First-principles data

## barium palladium telluride (BaPdTe) (I4$_1$md), hole-type charge carriers
r²SCAN with spin–orbit coupling results
remark: The undoped crystal's own electrons and holes change the coefficient by 10 μV/K or more up to 10¹⁸ per cm³ at 600 K and up to 10¹⁹ at 900 K, and the second set's often at heavier doping and lower temperature too. Those values hang on the gap, and on giving electrons and holes the same relaxation time. r2SCAN usually makes a gap too narrow. HSE06 gives these bands a gap of 1.08 eV
thermoelectric power at 600 K and a carrier density of 1e+18 cm⁻³: 573 μV K⁻¹
thermoelectric power at 600 K and a carrier density of 1e+19 cm⁻³: 450 μV K⁻¹
thermoelectric power at 600 K and a carrier density of 1e+20 cm⁻³: 258 μV K⁻¹
thermoelectric power at 600 K and a carrier density of 1e+21 cm⁻³: 96 μV K⁻¹

## Rb$_2$P$_2$S$_6$ (Immm), conduction electrons
r²SCAN with spin–orbit coupling results
thermoelectric power at 600 K and a carrier density of 1e+18 cm⁻³: -668 μV K⁻¹
thermoelectric power at 600 K and a carrier density of 1e+19 cm⁻³: -470 μV K⁻¹
thermoelectric power at 600 K and a carrier density of 1e+20 cm⁻³: -274 μV K⁻¹
thermoelectric power at 600 K and a carrier density of 1e+21 cm⁻³: -91 μV K⁻¹

## strontium zirconium vanadium oxide (SrZrV$_2$O$_8$) (P$\bar{3}$m1), hole-type charge carriers
HSE06 with spin–orbit coupling results
thermoelectric power at 600 K and a carrier density of 1e+18 cm⁻³: 711 μV K⁻¹
thermoelectric power at 600 K and a carrier density of 1e+19 cm⁻³: 513 μV K⁻¹
thermoelectric power at 600 K and a carrier density of 1e+20 cm⁻³: 317 μV K⁻¹
thermoelectric power at 600 K and a carrier density of 1e+21 cm⁻³: 148 μV K⁻¹

## strontium lead oxide (Sr$_2$PbO$_4$) (Pbam), hole-type charge carriers
HSE06 with spin–orbit coupling results
thermoelectric power at 600 K and a carrier density of 1e+18 cm⁻³: 765 μV K⁻¹
thermoelectric power at 600 K and a carrier density of 1e+19 cm⁻³: 567 μV K⁻¹
thermoelectric power at 600 K and a carrier density of 1e+20 cm⁻³: 370 μV K⁻¹
thermoelectric power at 600 K and a carrier density of 1e+21 cm⁻³: 182 μV K⁻¹

## barytocalcite BaCa(CO$_3$)$_2$, hole-type charge carriers
HSE06 with spin–orbit coupling results
thermoelectric power at 600 K and a carrier density of 1e+18 cm⁻³: 723 μV K⁻¹
thermoelectric power at 600 K and a carrier density of 1e+19 cm⁻³: 524 μV K⁻¹
thermoelectric power at 600 K and a carrier density of 1e+20 cm⁻³: 327 μV K⁻¹
thermoelectric power at 600 K and a carrier density of 1e+21 cm⁻³: 142 μV K⁻¹

## hafnium titanium oxide (Hf$_2$TiO$_6$) (P4$_2$/mnm), conduction electrons
r²SCAN with spin–orbit coupling results
thermoelectric power at 600 K and a carrier density of 1e+18 cm⁻³: -854 μV K⁻¹
thermoelectric power at 600 K and a carrier density of 1e+19 cm⁻³: -655 μV K⁻¹
thermoelectric power at 600 K and a carrier density of 1e+20 cm⁻³: -457 μV K⁻¹
thermoelectric power at 600 K and a carrier density of 1e+21 cm⁻³: -257 μV K⁻¹

## BaCaMgAsP (Cmc2$_1$), conduction electrons
HSE06 with spin–orbit coupling results
thermoelectric power at 600 K and a carrier density of 1e+18 cm⁻³: -486 μV K⁻¹
thermoelectric power at 600 K and a carrier density of 1e+19 cm⁻³: -291 μV K⁻¹
thermoelectric power at 600 K and a carrier density of 1e+20 cm⁻³: -123 μV K⁻¹
thermoelectric power at 600 K and a carrier density of 1e+21 cm⁻³: -55 μV K⁻¹

## Ga$_2$Ge$_2$O$_7$ (P2$_1$/c), hole-type charge carriers
HSE06 with spin–orbit coupling results
thermoelectric power at 600 K and a carrier density of 1e+18 cm⁻³: 833 μV K⁻¹
thermoelectric power at 600 K and a carrier density of 1e+19 cm⁻³: 635 μV K⁻¹
thermoelectric power at 600 K and a carrier density of 1e+20 cm⁻³: 437 μV K⁻¹
thermoelectric power at 600 K and a carrier density of 1e+21 cm⁻³: 238 μV K⁻¹

## yttrium silver selenide (YAg$_3$Se$_3$) (R$\bar{3}$), conduction electrons
r²SCAN with spin–orbit coupling results
thermoelectric power at 600 K and a carrier density of 1e+18 cm⁻³: -361 μV K⁻¹
thermoelectric power at 600 K and a carrier density of 1e+19 cm⁻³: -178 μV K⁻¹
thermoelectric power at 600 K and a carrier density of 1e+20 cm⁻³: -60 μV K⁻¹

## magnesium palladium fluoride (MgPdF$_6$) (R$\bar{3}$), conduction electrons
r²SCAN with spin–orbit coupling results
remark: The electrons are so heavy that they may hop rather than move in bands, which the calculation assumes
thermoelectric power at 600 K and a carrier density of 1e+18 cm⁻³: -857 μV K⁻¹
thermoelectric power at 600 K and a carrier density of 1e+19 cm⁻³: -659 μV K⁻¹
thermoelectric power at 600 K and a carrier density of 1e+20 cm⁻³: -460 μV K⁻¹
thermoelectric power at 600 K and a carrier density of 1e+21 cm⁻³: -261 μV K⁻¹

## barium strontium oxide (Ba$_5$SrO$_6$) (C2/m), hole-type charge carriers
r²SCAN with spin–orbit coupling results
thermoelectric power at 600 K and a carrier density of 1e+18 cm⁻³: 777 μV K⁻¹
thermoelectric power at 600 K and a carrier density of 1e+19 cm⁻³: 579 μV K⁻¹
thermoelectric power at 600 K and a carrier density of 1e+20 cm⁻³: 382 μV K⁻¹
thermoelectric power at 600 K and a carrier density of 1e+21 cm⁻³: 194 μV K⁻¹

## Sr3LaP3 (P213), electrons
HSE06 with spin–orbit coupling results
thermoelectric power at 600 K and a carrier density of 1e+18 cm⁻³: -711 μV K⁻¹
thermoelectric power at 600 K and a carrier density of 1e+19 cm⁻³: -513 μV K⁻¹
thermoelectric power at 600 K and a carrier density of 1e+20 cm⁻³: -319 μV K⁻¹
thermoelectric power at 600 K and a carrier density of 1e+21 cm⁻³: -147 μV K⁻¹

## zincblende BeS, hole-type charge carriers
HSE06 with spin–orbit coupling results
thermoelectric power at 600 K and a carrier density of 1e+18 cm⁻³: 670 μV K⁻¹
thermoelectric power at 600 K and a carrier density of 1e+19 cm⁻³: 473 μV K⁻¹
thermoelectric power at 600 K and a carrier density of 1e+20 cm⁻³: 281 μV K⁻¹
thermoelectric power at 600 K and a carrier density of 1e+21 cm⁻³: 116 μV K⁻¹

## orthorhombic InVO$_4$, conduction electrons
HSE06 with spin–orbit coupling results
thermoelectric power at 600 K and a carrier density of 1e+18 cm⁻³: -748 μV K⁻¹
thermoelectric power at 600 K and a carrier density of 1e+19 cm⁻³: -550 μV K⁻¹
thermoelectric power at 600 K and a carrier density of 1e+20 cm⁻³: -352 μV K⁻¹
thermoelectric power at 600 K and a carrier density of 1e+21 cm⁻³: -166 μV K⁻¹

## Ca$_4$P$_2$Te (I$\bar{4}$2d), hole-type charge carriers
HSE06 with spin–orbit coupling results
thermoelectric power at 600 K and a carrier density of 1e+18 cm⁻³: 547 μV K⁻¹
thermoelectric power at 600 K and a carrier density of 1e+19 cm⁻³: 351 μV K⁻¹
thermoelectric power at 600 K and a carrier density of 1e+20 cm⁻³: 173 μV K⁻¹
thermoelectric power at 600 K and a carrier density of 1e+21 cm⁻³: 66 μV K⁻¹

## Sc3TlC (Pm-3m), electrons
HSE06 with spin–orbit coupling results
thermoelectric power at 600 K and a carrier density of 1e+18 cm⁻³: -11 μV K⁻¹
thermoelectric power at 600 K and a carrier density of 1e+19 cm⁻³: -16 μV K⁻¹
thermoelectric power at 600 K and a carrier density of 1e+20 cm⁻³: -59 μV K⁻¹
thermoelectric power at 600 K and a carrier density of 1e+21 cm⁻³: -83 μV K⁻¹

## La3YO6 (R-3), electrons
HSE06 with spin–orbit coupling results
thermoelectric power at 600 K and a carrier density of 1e+18 cm⁻³: -501 μV K⁻¹
thermoelectric power at 600 K and a carrier density of 1e+19 cm⁻³: -305 μV K⁻¹
thermoelectric power at 600 K and a carrier density of 1e+20 cm⁻³: -130 μV K⁻¹

## rubidium sulfide (Rb$_2$S$_2$) (P$\bar{6}$2m), conduction electrons
HSE06 with spin–orbit coupling results
thermoelectric power at 600 K and a carrier density of 1e+18 cm⁻³: -551 μV K⁻¹
thermoelectric power at 600 K and a carrier density of 1e+19 cm⁻³: -354 μV K⁻¹
thermoelectric power at 600 K and a carrier density of 1e+20 cm⁻³: -175 μV K⁻¹
thermoelectric power at 600 K and a carrier density of 1e+21 cm⁻³: -80 μV K⁻¹

## calcium magnesium zinc fluoride (CaMgZnF$_6$) (P$\bar{3}$1c), hole-type charge carriers
HSE06 with spin–orbit coupling results
remark: The holes are so heavy that they may hop rather than move in bands, which the calculation assumes
thermoelectric power at 600 K and a carrier density of 1e+18 cm⁻³: 879 μV K⁻¹
thermoelectric power at 600 K and a carrier density of 1e+19 cm⁻³: 681 μV K⁻¹
thermoelectric power at 600 K and a carrier density of 1e+20 cm⁻³: 482 μV K⁻¹
thermoelectric power at 600 K and a carrier density of 1e+21 cm⁻³: 284 μV K⁻¹

## Cu2BeSnSe4 (I-4), electrons
HSE06 with spin–orbit coupling results
thermoelectric power at 600 K and a carrier density of 1e+18 cm⁻³: -429 μV K⁻¹
thermoelectric power at 600 K and a carrier density of 1e+19 cm⁻³: -255 μV K⁻¹
thermoelectric power at 600 K and a carrier density of 1e+20 cm⁻³: -131 μV K⁻¹
thermoelectric power at 600 K and a carrier density of 1e+21 cm⁻³: -46 μV K⁻¹

## alpha-PbO2-type GeO$_2$ (Pbcn), hole-type charge carriers
r²SCAN with spin–orbit coupling results
thermoelectric power at 600 K and a carrier density of 1e+18 cm⁻³: 833 μV K⁻¹
thermoelectric power at 600 K and a carrier density of 1e+19 cm⁻³: 635 μV K⁻¹
thermoelectric power at 600 K and a carrier density of 1e+20 cm⁻³: 438 μV K⁻¹
thermoelectric power at 600 K and a carrier density of 1e+21 cm⁻³: 254 μV K⁻¹

## LiBa$_2$B$_5$O$_{10}$ (P2$_1$/m), hole-type charge carriers
r²SCAN with spin–orbit coupling results
remark: The holes are so heavy that they may hop rather than move in bands, which the calculation assumes
thermoelectric power at 600 K and a carrier density of 1e+18 cm⁻³: 764 μV K⁻¹
thermoelectric power at 600 K and a carrier density of 1e+19 cm⁻³: 566 μV K⁻¹
thermoelectric power at 600 K and a carrier density of 1e+20 cm⁻³: 367 μV K⁻¹
thermoelectric power at 600 K and a carrier density of 1e+21 cm⁻³: 171 μV K⁻¹

## RbAsF6 (R-3), holes
r²SCAN with spin–orbit coupling results
remark: The holes are so heavy that they may hop rather than move in bands, which the calculation assumes
thermoelectric power at 600 K and a carrier density of 1e+18 cm⁻³: 916 μV K⁻¹
thermoelectric power at 600 K and a carrier density of 1e+19 cm⁻³: 718 μV K⁻¹
thermoelectric power at 600 K and a carrier density of 1e+20 cm⁻³: 520 μV K⁻¹
thermoelectric power at 600 K and a carrier density of 1e+21 cm⁻³: 322 μV K⁻¹

## PrPdP (P63/mmc), holes
hybrid DFT (HSE06) results
thermoelectric power at 600 K and a carrier density of 1e+18 cm⁻³: -15 μV K⁻¹
thermoelectric power at 600 K and a carrier density of 1e+19 cm⁻³: -15 μV K⁻¹
thermoelectric power at 600 K and a carrier density of 1e+20 cm⁻³: -14 μV K⁻¹
thermoelectric power at 600 K and a carrier density of 1e+21 cm⁻³: -4 μV K⁻¹

## RhB (P63/mmc), electrons
r²SCAN with spin–orbit coupling results
remark: The undoped crystal's own electrons and holes change the coefficient by 10 μV/K or more up to 10²¹ per cm³ at 300 K, up to 10²¹ at 600 K and up to 10²¹ at 900 K, and the second set's often at heavier doping and lower temperature too. Those values hang on the overlap, and on giving electrons and holes the same relaxation time. r2SCAN can close a real gap. HSE06 gives these bands no gap
thermoelectric power at 600 K and a carrier density of 1e+18 cm⁻³: 0 μV K⁻¹
thermoelectric power at 600 K and a carrier density of 1e+19 cm⁻³: 0 μV K⁻¹
thermoelectric power at 600 K and a carrier density of 1e+20 cm⁻³: 0 μV K⁻¹
thermoelectric power at 600 K and a carrier density of 1e+21 cm⁻³: 0 μV K⁻¹

## Pt$_3$In$_2$ intermetallic (P6$_3$/mmc), conduction electrons
r²SCAN with spin–orbit coupling results
remark: The undoped crystal's own electrons and holes change the coefficient by 10 μV/K or more up to 10²¹ per cm³ at 300 K, up to 10²¹ at 600 K and up to 10²¹ at 900 K, and the second set's often at heavier doping and lower temperature too. Those values, of which some even have their sign reversed, hang on the overlap, and on giving electrons and holes the same relaxation time
thermoelectric power at 600 K and a carrier density of 1e+18 cm⁻³: 0 μV K⁻¹
thermoelectric power at 600 K and a carrier density of 1e+19 cm⁻³: 0 μV K⁻¹
thermoelectric power at 600 K and a carrier density of 1e+20 cm⁻³: -3 μV K⁻¹
thermoelectric power at 600 K and a carrier density of 1e+21 cm⁻³: -27 μV K⁻¹

## monazite-type CaSeO$_4$, hole-type charge carriers
HSE06 with spin–orbit coupling results
remark: The holes are so heavy that they may hop rather than move in bands, which the calculation assumes
thermoelectric power at 600 K and a carrier density of 1e+18 cm⁻³: 826 μV K⁻¹
thermoelectric power at 600 K and a carrier density of 1e+19 cm⁻³: 628 μV K⁻¹
thermoelectric power at 600 K and a carrier density of 1e+20 cm⁻³: 430 μV K⁻¹
thermoelectric power at 600 K and a carrier density of 1e+21 cm⁻³: 232 μV K⁻¹

## SrGa$_2$Se$_2$S$_2$ (Cccm), hole-type charge carriers
r²SCAN with spin–orbit coupling results
thermoelectric power at 600 K and a carrier density of 1e+18 cm⁻³: 650 μV K⁻¹
thermoelectric power at 600 K and a carrier density of 1e+19 cm⁻³: 452 μV K⁻¹
thermoelectric power at 600 K and a carrier density of 1e+20 cm⁻³: 257 μV K⁻¹
thermoelectric power at 600 K and a carrier density of 1e+21 cm⁻³: 94 μV K⁻¹

## strontium hafnium tin oxide (Sr$_2$HfSnO$_6$) (P2$_1$/c), hole-type charge carriers
r²SCAN with spin–orbit coupling results
thermoelectric power at 600 K and a carrier density of 1e+18 cm⁻³: 832 μV K⁻¹
thermoelectric power at 600 K and a carrier density of 1e+19 cm⁻³: 633 μV K⁻¹
thermoelectric power at 600 K and a carrier density of 1e+20 cm⁻³: 435 μV K⁻¹
thermoelectric power at 600 K and a carrier density of 1e+21 cm⁻³: 239 μV K⁻¹

## YHfSbO$_6$ (P$\bar{3}$1c), hole-type charge carriers
HSE06 with spin–orbit coupling results
remark: The holes are so heavy that they may hop rather than move in bands, which the calculation assumes
thermoelectric power at 600 K and a carrier density of 1e+18 cm⁻³: 865 μV K⁻¹
thermoelectric power at 600 K and a carrier density of 1e+19 cm⁻³: 666 μV K⁻¹
thermoelectric power at 600 K and a carrier density of 1e+20 cm⁻³: 468 μV K⁻¹
thermoelectric power at 600 K and a carrier density of 1e+21 cm⁻³: 269 μV K⁻¹

## tetragonal SrSnO3 (I4/mcm), holes
HSE06 with spin–orbit coupling results
thermoelectric power at 600 K and a carrier density of 1e+18 cm⁻³: 809 μV K⁻¹
thermoelectric power at 600 K and a carrier density of 1e+19 cm⁻³: 610 μV K⁻¹
thermoelectric power at 600 K and a carrier density of 1e+20 cm⁻³: 412 μV K⁻¹
thermoelectric power at 600 K and a carrier density of 1e+21 cm⁻³: 216 μV K⁻¹

## Sb$_2$TeSe$_2$ (R$\bar{3}$m), hole-type charge carriers
r²SCAN with spin–orbit coupling results
remark: The undoped crystal's own electrons and holes change the coefficient by 10 μV/K or more up to 10¹⁹ per cm³ at 600 K and up to 10²⁰ at 900 K, and the second set's often at heavier doping and lower temperature too. Those values, of which some even have their sign reversed, hang on the gap, and on giving electrons and holes the same relaxation time. r2SCAN usually makes a gap too narrow. HSE06 gives these bands a gap of 0.50 eV
thermoelectric power at 600 K and a carrier density of 1e+19 cm⁻³: 416 μV K⁻¹
thermoelectric power at 600 K and a carrier density of 1e+20 cm⁻³: 245 μV K⁻¹
thermoelectric power at 600 K and a carrier density of 1e+21 cm⁻³: 83 μV K⁻¹